With PET-OMat-S (machine-learned potential), we obtain for LaNiCuZn (space group R3m) a softest optical mode frequency at q = 0 (negative if unstable) of 83.38 cm-1. Calculations on Ti2In (space group Cmcm) (-0.75% biaxial strain in the (001) plane) with PBEsol yield a softest optical mode frequency at q = 0 (negative if unstable) of 26.61 cm-1. With PET-MAD-S 1.6+D3(BJ) (machine-learned potential), we obtain for Mg2CdHg4S7 (space group R3m) (+0.5% biaxial strain in the (0001) plane) a softest optical mode frequency at q = 0 (negative if unstable) of 15.78 cm-1. Calculations on SnTiZn2 (space group P4/mmm, tetragonal) with PBEsol yield a softest optical mode frequency at q = 0 (negative if unstable) of 109.2 cm-1, a basal-plane ρe-ph at room temperature of 9.078 μΩ·cm, a phonon-induced electrical resistivity in the c direction at room temperature of 10.29 μΩ·cm, an EPC constant λ of 0.167 and a mean free path of electrons at room temperature of 16.93 nm. Calculations on Ge2Ti (space group P6_222, hexagonal) with HSE06 yield a softest optical mode frequency at q = 0 (negative if unstable) of 106.5 cm-1. Calculations on CN2Nb2Ti (space group I4/mmm, tetragonal) with PBEsol yield a softest optical mode frequency at q = 0 (negative if unstable) of 137.7 cm-1. With PBEsol, we obtain for MnIrCoGe (space group F-43m) (at 9 GPa) a softest optical mode frequency at q = 0 (negative if unstable) of 196.3 cm-1. With PET-OMat-S (machine-learned potential), we obtain for Al6Sc2Zr (space group P6/mmm, hexagonal) a softest optical mode frequency at q = 0 (negative if unstable) of 126.3 cm-1. With r²SCAN, we obtain for CoGe4Mn2RuY2 (space group C222, orthorhombic) a softest optical mode frequency at q = 0 (negative if unstable) of 62.33 cm-1. Calculations on CsFH2Sr (space group P4/mmm, tetragonal) (pressure: 1.5 GPa) with r²SCAN yield a softest optical mode frequency at q = 0 (negative if unstable) of 55.47 cm-1, a mean electronic dielectric constant ε∞ of 2.811, a mean long-wavelength refractive index of 1.677 and a ne − no of -0.007. Calculations on CN (space group Pnnm, orthorhombic) (uniaxially strained by -0.5% along [010]) with PBEsol yield a softest optical mode frequency at q = 0 (negative if unstable) of 287.7 cm-1. Calculations on NbSe4Ti (space group P2/m, monoclinic) with HSE06+D3(BJ) yield a softest optical mode frequency at q = 0 (negative if unstable) of 123.6 cm-1. With HSE06, we obtain for CuGeTa (space group P6_3/mmc, hexagonal) (keeping the ZrCuGe lattice) a softest optical mode frequency at q = 0 (negative if unstable) of 79.62 cm-1. Calculations on GeS3Sb (space group R-3, rhombohedral) (keeping the GeSbSe3 lattice) with r2SCAN+D3(BJ) yield a softest optical mode frequency at q = 0 (negative if unstable) of 48.02 cm-1. Calculations on CaS4Sr3 (space group Cmmm, orthorhombic) with r²SCAN yield a softest optical mode frequency at q = 0 (negative if unstable) of 91.40 cm-1, an isotropic average of the lattice thermal conductivity tensor at room temperature of 8.010 W m-1 K-1 and a direction-averaged lattice contribution to the thermal conductivity at room temperature with every element isotopically pure of 8.090 W m-1 K-1. Calculations on SrO2 (space group Immm) with PBEsol yield a softest optical mode frequency at q = 0 (negative if unstable) of 183.6 cm-1. With r²SCAN, we obtain for MoNbSi4 (space group C2/m, monoclinic) a softest optical mode frequency at q = 0 (negative if unstable) of 199.4 cm-1. With r²SCAN, we obtain for MnP-type WP (space group Pnma) (+4.5% biaxial strain in the (001) plane) a softest optical mode frequency at q = 0 (negative if unstable) of 105.6 cm-1. With PBEsol, we obtain for NaIrF6 (space group R-3) (+3% uniaxial strain along [1-100], other dimensions held) (remark: doubtful: it relaxed to a cell whose proportions differ from the given one's by over 8%) a softest optical mode frequency at q = 0 (negative if unstable) of 41.29 cm-1. Calculations on AgTeF6 (space group Fm-3m) (+1.6% biaxial strain in the (111) plane) with PBEsol yield a softest optical mode frequency at q = 0 (negative if unstable) of 38.36 cm-1. Calculations on Ga4BAs3Sb2 (space group R3m) with PBEsol yield a softest optical mode frequency at q = 0 (negative if unstable) of 35.76 cm-1. Calculations on HgSn2Te4Zn (space group C2/m, monoclinic) with PET-MAD-S 1.6 (machine-learned potential) yield a softest optical mode frequency at q = 0 (negative if unstable) of 11.79 cm-1. Calculations on CdZn3O4 (space group P-4m2) (-1% uniaxial strain along [001]) with MACE-MPA-0 (machine-learned potential) yield a softest optical mode frequency at q = 0 (negative if unstable) of 66.56 cm-1. With BEEF-vdW, we obtain for GeSbSe3 (space group R-3, rhombohedral) a softest optical mode frequency at q = 0 (negative if unstable) of 18.75 cm-1.